Simulation summary

formula	space group	functional	result
Cs2SnPbSe6	P1, No. 1	PBEsol	cell volume V (Z = 1) 350.2 Å³
TlGaAl2As4	I-42m	r2SCAN+rVV10	unit-cell volume (Z = 2) 387.5 Å³
Mn2Rh2SbIn3	Pm, No. 6	MACE-MPA-0 (machine-learned potential)	unit cell volume 147.6 Å³; number of formula units Z 1
Cs2Na2Tc2O3(PO4)2	P-1	HSE06	volume of the unit cell (19 atoms) 297.2 Å³
wurtzite CdS	-	PBEsol+D3(BJ)	unit-cell volume (4 atoms) 95.23 Å³
MoReTe4	P-6m2, No. 187	rev-vdW-DF2	unit-cell volume (Z = 1) 153.0 Å³; volume per atom 25.50 Å³
Er2CoO4	Cmce, No. 64	PBE+U	volume of the unit cell (Z = 4) 345.2 Å³
VRh4Pt2	C2/m, No. 12	r²SCAN	unit cell volume (Z = 2) 196.1 Å³
OsIn3	P4_2/mnm, No. 136	BEEF-vdW	cell volume V 379.5 Å³; number of atoms in the cell 16
Lu	P63/mmc	PBE	volume of the unit cell 58.36 Å³; number of atoms in the cell 2
Nd2Co7C3	P6/mmm, No. 191	PBE	unit cell volume 278.4 Å³; number of atoms in the cell 24
CuRhAl	Pmmm, No. 47	PET-OMat-S (machine-learned potential)	unit-cell volume (3 atoms) 48.66 Å³
Si2Te3I2	C2/m, No. 12	r2SCAN+D4	unit cell volume 1096 Å³; number of atoms in the cell 28
Sr5Si2N6	P2_12_12_1, No. 19	r²SCAN	unit-cell volume 850.7 Å³; number of atoms in the cell 52; volume per atom 16.36 Å³
ZrTaSiGe	Pmm2	MS2	volume of the unit cell (Z = 2) 137.0 Å³
BiAuO(SO4)	P-421m	r2SCAN+rVV10	volume of the conventional unit cell 234.9 Å³; number of formula units Z 2
NaTlBi2	P4/mmm, No. 123	r2SCAN+rVV10	unit cell volume (4 atoms) 118.6 Å³; volume per atom 29.64 Å³
ScInN2	R-3m, No. 166	PET-MAD-S 1.6 (machine-learned potential)	cell volume (hexagonal axes) 142.8 Å³; number of atoms in the cell 12
RuCoAl	I4mm, No. 107	PBEsol	cell volume V (6 atoms) 74.14 Å³
Co8Mn7CrS16	P-4, No. 81	r²SCAN	conventional cell volume 618.9 Å³; number of atoms in the cell 32; volume per atom 19.34 Å³
Cs2TeCl	Cmcm, No. 63	r2SCAN+rVV10	volume of the unit cell 770.9 Å³; number of formula units Z 4
Mg2ZnTe	Fm-3m, No. 225	r2SCAN+rVV10	unit cell volume 360.5 Å³; number of formula units Z 4; volume per atom 22.53 Å³
Mg4RuCu3	P4/mmm, No. 123	PBEsol	unit cell volume 120.3 Å³; number of formula units Z 1; volume per atom 15.04 Å³
α-Zr	P6_3/mmc, No. 194	EAM (force field)	unit cell volume 46.37 Å³; number of atoms in the cell 2